1. calcium orthovanadate (Ca₃V₂O₈) (space group C2/m): the RPA on formation and cohesion (on r2SCAN's orbitals) formation energy from exact exchange plus RPA correlation (EXX+RPA) -2.96 eV atom⁻¹; vs experiment: Ca3V2O8 (R3c): formation enthalpy -3782.5 kJ/mol, or -3.0156 eV/atom (298 K)